Calculated properties

Task: estimate the r²SCAN, static, by perturbation theory result for BaBeSn2S6 (P1).
Answer: powder's static d 18.72 pm/V and largest static d for like polarisations 32.21 pm/V

Task: estimate the r²SCAN, static, by perturbation theory result for CaBeSiO4 (Cc).
Answer: powder's static d 0.63 pm/V and largest static d for like polarisations 0.93 pm/V